Compound, Symmetry, Method, Remark, Result
RhHgPb4, "I422, #97", GGA-PBE, -, volume of the conventional unit cell 313.6 Å³; number of formula units Z 2
CsKSnCl6, "I-4m2, #119", MACE-MPA-0 (machine-learned potential), -, volume of the conventional unit cell (Z = 2) 580.6 Å³
MgYIr2Ga2, P-3m1, GGA-PBEsol, -, volume of the conventional unit cell (6 atoms) 103.3 Å³
WRuSiGe3, Amm2, optB86b-vdW, -, volume of the conventional unit cell 179.6 Å³; number of formula units Z 2
K4SnGeSe2Te2, "Pm, #6", r²SCAN, -, volume of the conventional unit cell 378.2 Å³; number of formula units Z 1
As4AlGaN3P3, P3m1, PET-OMat-S (machine-learned potential), doubtful: it relaxed to a cell whose proportions differ from the given one's by over 8%, volume of the conventional unit cell (Z = 2) 498.3 Å³
Na5C4S2, "Immm, #71", r²SCAN, -, volume of the conventional unit cell (44 atoms) 765.6 Å³
1T-CrSe2, -, optB88-vdW, -, volume of the conventional unit cell 61.38 Å³; number of atoms in the cell 3
SrNd2B15H2, "I4/mmm, #139", r²SCAN, -, volume of the conventional unit cell (Z = 4) 821.6 Å³
GaAl2N3, "P-3m1, #164", DFT-LDA, -, volume of the conventional unit cell (6 atoms) 51.20 Å³
Cu3PSb, Pmm2, PET-OMat-S (machine-learned potential), -, volume of the conventional unit cell (5 atoms) 85.79 Å³
CaBiBO4, "C2/m, #12", GGA-PBEsol, -, volume of the conventional unit cell 366.6 Å³; number of atoms in the cell 28
Mo3Ir, Pm-3n, HSEsol, -, volume of the conventional unit cell (8 atoms) 118.6 Å³
LiCoP, "P4/nmm, #129", r²SCAN, -, volume of the conventional unit cell 78.42 Å³; number of formula units Z 2; volume per atom 13.07 Å³
RuPt3, "I4/mmm, #139", r2SCAN+D3(BJ)-ATM, -, volume of the conventional unit cell 117.8 Å³; number of atoms in the cell 8
Li2ReCl6, P-31m, rVV10, not the ground state, volume of the conventional unit cell 193.8 Å³; number of formula units Z 1